Calculated properties

LuSe2 in Pnma | vdW-DF-cx | theoretical energy band gap: 0.75 eV
Zr5Rh4Pd in P4/mmm | DFT (r2SCAN) | Fermi-level DOS projected onto Zr 4d orbitals (per eV per Zr atom): 0.91 | Fermi-level DOS projected onto Rh 4d orbitals (per eV per Rh atom): 0.61 | Fermi-level DOS projected onto Pd 4d orbitals (per eV per Pd atom): 0.25
CrTa2S6 in C2/m | r2SCAN+rVV10 | E_exf per unit area: 21.89 meV/Å^2
K2NaH3 in P-3m1 | r2SCAN shifted to the HSE06 gap | ordinary refractive index at 589 nm: 1.66 | index of refraction along c at a wavelength of 589 nm: 1.65
Cu3TaSe3S in R3m, mobile electrons | HSE06 + spin-orbit coupling | 900 K Seebeck coefficient when doped to 1e+18 carriers per cubic centimeter: -742 μV/K | 900 K Seebeck coefficient when doped to 1e+19 carriers per cubic centimeter: -544 μV/K | 900 K Seebeck coefficient when doped to 1e+20 carriers per cubic centimeter: -345 μV/K | 900 K Seebeck coefficient when doped to 1e+21 carriers per cubic centimeter: -149 μV/K
melt-quenched amorphous Ta0.7Si0.21La0.09O2.31 | r2SCAN+rVV10 (remark: a learned potential made the glass) | volumetric mass density: 6.421 g/cm³ | modulus of elasticity in tension: 82.298 GPa | average coordination number of the cations: 5.363 | mean bond length: 1.967 angstrom | energy of formation from the elements: -3.079 eV/atom
ZrPdP in P-62m | DFT (r2SCAN) | formation energy from the elements: -1.14 eV/atom
Ti2Se3 in R-3 | DFT (r2SCAN) | normalized volume derivative of the magnetic moment, (V/M)(dM/dV): 9.03 | modulus of hydrostatic compression: 59.1 GPa
ScZr2Ru in P4mm | DFT (r2SCAN) | absorption cross section per unit volume of a small sphere in water from 400 to 700 nm: 14 μm²/μm³ | absorption cross section per unit volume of a small sphere in water from 700 to 1350 nm: 4.5 μm²/μm³
Ni3Si4 in C2/m, (010) surface, 7.2 Å film | DFT (PBEsol) | density of states within about 0.2 eV of the Fermi energy: 0.531 states/eV per atom
Mg2NiCu in P4/mmm | DFT (r2SCAN) | EFG V_zz (Mg): -0.04 ×10²¹ V/m² | EFG V_zz (Cu): -0.47 ×10²¹ V/m² | η_Q(Cu): 0.00 | absolute value of eQV_zz/h at the copper nucleus: 2.48 MHz | highest Cu NQR frequency: 1.24 MHz
Co5Pd3 in R3m, spin polarisation off | DFT (PBEsol) | cell volume per atom: 11.8 Å³/atom
KLuFeCl6 in P312 | PBEsol+DMFT | maximum PM-phase persistent d-shell moment: 3.877 μB | largest instantaneous d-electron local moment: 3.894 μB
HfPtGe in Pnma | HSE06 + spin-orbit coupling | thermoelectric power of the undoped crystal at room temperature: -12 μV/K | thermoelectric power of the undoped crystal at 600 K: -15 μV/K | thermoelectric power of the undoped crystal at 900 K: -21 μV/K
Y12Ni5Ga in Immm | DFT (r2SCAN) | formation energy from the elements: -0.30 eV/atom
Mg4Ni5Sb4 in R3m | DFT (r2SCAN) | unscreened Drude ħω_p: 4.40 eV | lowest principal unscreened plasma frequency: 3.40 eV | lowest plasmon energy: 15.93 eV | solar absorptance of an opaque sample: 48 % | light transmittance τ_v of a 10 nm layer: 50 % | hyperbolic spectral bandwidth Δ(ħω): 0.00 eV
LaY2Pd2Al7 in R-3m | DFT (r2SCAN) | EFG V_zz (La): 13.1 ×10²¹ V/m² | η_Q(La): 0.00 | absolute value of eQV_zz/h at the lanthanum nucleus: 65.1 MHz | highest La NQR frequency: 14.0 MHz | EFG V_zz (Y): -0.14 ×10²¹ V/m² | η_Q(Y): 0.00
Mn(H2PO4)2·2H2O in P21/c, (100) surface, ending in half a plane of O over H | r2SCAN+U+rVV10 | theoretical band gap at the surface: 4.57 eV
ordered Mg0.5Zn0.5Te in I-42d | r2SCAN+rVV10 | √⟨u_c²⟩ of Mg at 298 K: 0.136 angstrom | u_rms of Mg perpendicular to c at 298 K: 0.131 angstrom | √⟨u_c²⟩ of Zn at 298 K: 0.129 angstrom | u_rms of Zn perpendicular to c at 298 K: 0.133 angstrom | √⟨u_c²⟩ of Te at 298 K: 0.117 angstrom | u_rms of Te perpendicular to c at 298 K: 0.116 angstrom
La3Pt2Ga4 in C2/m | DFT (r2SCAN) | electron occupation of the 5d subshell per lanthanum atom: 2.1 | centroid of the occupied La 5d PDOS (E_F = 0): -2.61 eV | electron occupation of the 4f subshell per lanthanum atom: 0.2 | centroid of the occupied La 4f PDOS (E_F = 0): -1.73 eV | electron occupation of the 5d subshell per platinum atom: 8.9 | centroid of the occupied Pt 5d PDOS (E_F = 0): -3.29 eV
Ni2Cu3Al in Cmmm | DFT (r2SCAN) | Fermi-level DOS projected onto Ni 3d orbitals (per eV per Ni atom): 0.46 | Fermi-level DOS projected onto Cu 3d orbitals (per eV per Cu atom): 0.095 | Fermi-level DOS projected onto Al 3p orbitals (per eV per Al atom): 0.30
Rb3NaMo2O8 in P-3m1 | DFT (r2SCAN) | d_NN(Mo–O): 1.75 angstrom | d_NN(Na–O): 2.43 angstrom | d_NN(Rb–O): 2.70 angstrom
V3Cu in Cmmm | DFT (r2SCAN) | ħΩ_p: 5.3 eV | rms electron speed at E_F: 0.39 ×10⁶ m/s | sum of the spin-up and spin-down DOS at the Fermi energy: 0.87 per eV per atom | electron–phonon coupling constant λ: 0.63 | λ_tr: 0.68 | λ_tr-weighted median phonon energy: 25 meV
ordered BeSn0.5Ge0.5As2 in I-4, biaxially strained by +1% in the (001) plane | DFT (PBEsol) | minimum optical phonon frequency ω_min at the Γ point (imaginary modes negative): 83.95 cm⁻¹
delafossite copper scandium oxide in R-3m, carbon substitutional on oxygen | r2SCAN with HSE06 band edges | transition level ε(1+/2+) measured from the VBM: 0.34 eV | transition level ε(1+/2+) measured down from the CBM: 3.26 eV | transition level ε(0/1+) measured from the VBM: 0.36 eV | transition level ε(0/1+) measured down from the CBM: 3.24 eV | transition level ε(1−/0) measured from the VBM: 1.74 eV | transition level ε(1−/0) measured down from the CBM: 1.86 eV
Mg2Co2In in Immm | DFT (r2SCAN) | absolute value of eQV_zz/h at the cobalt nucleus: 32.5 MHz | highest Co NQR frequency: 6.97 MHz | EFG V_zz (In): 24.2 ×10²¹ V/m² | η_Q(In): 0.65 | absolute value of eQV_zz/h at the indium nucleus: 452 MHz | highest In NQR frequency: 72.7 MHz
NaLiAgBi in F-43m, lattice parameters set to NaLiAgSb values | DFT (PBEsol) (remark: without LO-TO splitting) | highest-frequency Γ mode without LO–TO splitting: 273 cm⁻¹
melt-quenched amorphous titanium-oxygen (33.3 at.% Ti and 66.7 at.% O), potassium at an interstitial site, arithmetic mean over sites | hybrid DFT (HSE06) (remark: this method failed its lab check; a learned potential made the glass; the carrier often lies away from the defect) | transition level ε(0/1+) measured from the VBM: 3.54 eV | transition level ε(0/1+) measured down from the CBM: 0.70 eV
Ag3Mg2SbO6 in P3112 | DFT (r2SCAN) | main Raman peak position: 537 cm⁻¹ | area % of the strongest Raman peak: 52 | Raman efficiency dS/dΩ of the most intense line: 220 ×10⁻⁹ per cm per sr | combined scattering efficiency of all Raman-active modes: 430 ×10⁻⁹ per cm per sr | mean optical dielectric constant: 4.93
SrIr2SnSb in P4/nmm | DFT (r2SCAN) | absorption cross section per unit volume of a small sphere in water from 400 to 700 nm: 24 μm²/μm³ | absorption cross section per unit volume of a small sphere in water from 700 to 1350 nm: 6.3 μm²/μm³
PtBi3 in P2_1/m | r2SCAN+rVV10 | Fermi-level DOS projected onto Pt 5d orbitals (per eV per Pt atom): 0.19 | Fermi-level DOS projected onto Bi 6s orbitals (per eV per Bi atom): 0.028 | Fermi-level DOS projected onto Bi 6p orbitals (per eV per Bi atom): 0.41
LiCuRuF6 in Pc | hybrid DFT (HSE06) | theoretical direct band gap: 2.17 eV